First-principles data

PBEsol+DMFT at 600 K with a fixed double counting, paramagnetic gives Th2Fe3Si4 [Cmcm] (double counting: fixed, bands: pbesol, kelvin: 600) an energy gap from paramagnetic DMFT of 0.0 eV, a mass renormalisation factor within DMFT of 1.23, a Sommerfeld coefficient γ per formula unit from DMFT of 18.3 mJ/(mol K²), a maximum single-axis long-lived local moment of the paramagnetic phase from DMFT of 0.29 μB and a largest DMFT instantaneous on-site magnetic moment (z component) of 1.75 μB.
HSE06 gives intermetallic LaAuSn [F-43m] a calculated direct band gap of 0.85 eV, a calculated band gap in the presence of spin-orbit coupling of 0.16 eV and a calculated SOC-corrected minimum direct gap of 0.65 eV.